DFT results

Crystal; Symmetry; Functional; Remark; Result
intermetallic Hf2WAl3; R-3m, no. 166; r2SCAN; -; "elastic constant (C11) 283 GPa; elastic constant (C12) 81.6 GPa; elastic constant (C13) 91.4 GPa; elastic constant (C33) 296 GPa; elastic constant (C44) 119 GPa; elastic constant (C14) 13.4 GPa"
C5H5CuIN3O; C2/c, no. 15; r²SCAN+rVV10; -; elastic constant (C46) 1.9 GPa
intermetallic Ag6Au; R-3m, no. 166; r2SCAN; elastically unstable; "elastic constant (C11) 163 GPa; elastic constant (C12) 89.9 GPa; elastic constant (C13) 68.5 GPa; elastic constant (C33) 180 GPa; elastic constant (C44) 15.4 GPa; elastic constant (C14) 30.3 GPa"
Ag2HgGeTe3S; Cm; r²SCAN+rVV10 and r²SCAN; -; elastic constant (C46) -0.8 GPa
intermetallic MnAu4; I4/m, no. 87; r2SCAN; -; "elastic constant (C11) 176 GPa; elastic constant (C12) 117 GPa; elastic constant (C13) 131 GPa; elastic constant (C33) 165 GPa; elastic constant (C44) 48.4 GPa; elastic constant (C66) 29.8 GPa"
Zn3In2Se6; R3; r²SCAN+rVV10 and r²SCAN; -; elastic constant (C15) -0.6 GPa
C6H26As2Mn3N8S6; P-1, no. 2; r²SCAN+rVV10; -; "elastic constant (C44) 13.4 GPa; elastic constant (C55) 12.3 GPa; elastic constant (C66) 9.8 GPa; elastic constant (C14) -2.8 GPa; elastic constant (C15) -6.0 GPa; elastic constant (C16) 3.3 GPa"
Pb8Fe3F24 (lead iron fluoride); P-1, no. 2; r²SCAN+U; -; "elastic constant (C44) 19.7 GPa; elastic constant (C55) 33.0 GPa; elastic constant (C66) 36.7 GPa; elastic constant (C14) 5.2 GPa; elastic constant (C15) 5.2 GPa; elastic constant (C16) 3.3 GPa"
C5H4AgN2O6Re; P21/c, no. 14; r²SCAN+rVV10; -; elastic constant (C46) 2.0 GPa
RhIrGe2; Pmn21; r2SCAN; -; "elastic constant (C11) 167 GPa; elastic constant (C12) 150 GPa; elastic constant (C13) 157 GPa; elastic constant (C22) 365 GPa; elastic constant (C23) 137 GPa; elastic constant (C33) 272 GPa"
Sr2FeF7 (strontium iron fluoride); P21/c, no. 14; r²SCAN+U; -; "elastic constant (C11) 106 GPa; elastic constant (C12) 55.0 GPa; elastic constant (C13) 58.3 GPa; elastic constant (C22) 132 GPa; elastic constant (C23) 69.0 GPa; elastic constant (C33) 121 GPa"
Rh4Ga3Ge (rhodium gallium germanide); P4/mmm, no. 123; r2SCAN; -; "elastic constant (C11) 261 GPa; elastic constant (C12) 169 GPa; elastic constant (C13) 181 GPa; elastic constant (C33) 249 GPa; elastic constant (C44) 51.3 GPa; elastic constant (C66) 121 GPa"